With DFT (r2SCAN), we obtain for a dilute Al solute in MoGe2 (Pnma) a dissolution energy of aluminum of -0.22 eV, an Al dissolution enthalpy under solute-saturated conditions of 0.28 eV and a relaxation volume of the Al solute of 0.1 Å³.